Computed values

## ScHfSb2 in R-3m, No. 166
DFT-r2SCAN results
5p orbital population per Sb atom (occupied states): 3.9
antimony 5p band centre (filled states only, Fermi level at zero): -3.44 eV

## BaCu2FeS4 in I-42m, No. 121
SevenNet-0 (machine-learned potential) results
polycrystalline shear modulus in the Voigt-Reuss-Hill approximation: 13.86 GPa
VRH Young's modulus: 38.23 GPa
single-crystal elastic constant C11: 80.10 GPa
single-crystal elastic constant C12: 55.05 GPa
single-crystal elastic constant C13: 41.67 GPa
single-crystal elastic constant C33: 56.04 GPa

## IrZn7Ge8As12P4 in P1, No. 1
DFT-r2SCAN results
modulus of rigidity: 31 GPa
E-modulus: 81 GPa

## MnNi3Ga2 in P-3m1, No. 164
DFT-r2SCAN results
net spin moment: 0.00 μB/atom